DFT results

We ran MS2 on ordered W₀.₅Mo₀.₅Ru (Cmmm) and found that its volume of the unit cell (8 atoms) is 116.7 Å³.
When CuRh₂Pt (I-4m2) is calculated with r2SCAN, the volume of the unit cell (Z = 2) is 109.0 Å³.